Computed values

SCAN predicts that B3 beryllium telluride has a volume of the unit cell of 179.5 Å³ and a number of atoms in the cell of 8.
DFT-r2SCAN predicts that TaFeRh2 (space group P4/mmm, tetragonal) (remark: doubtful) has a volume of the unit cell (4 atoms) of 57.01 Å³ and a volume per atom of 14.25 Å³.
DFT-PBEsol gives Zn4BiAs2 (space group P1, triclinic) a volume of the unit cell of 281.5 Å³ and a number of atoms in the cell of 14.
PET-OMat-S (machine-learned potential) gives Cu4CdHgCl8 (space group Amm2, orthorhombic) a volume of the unit cell of 695.8 Å³, a number of formula units Z of 2 and a volume per atom of 24.85 Å³.